Calculated properties

- orthorhombic KBaAg in Cmcm, wavelength: 530, thickness: 10: PBE, from the optical spectrum free-carrier plasma frequency ωp 2.19 eV
- tetragonal Mg2Au2Al in I4mm: r²SCAN, from the optical spectrum free-carrier plasma frequency ωp 6.91 eV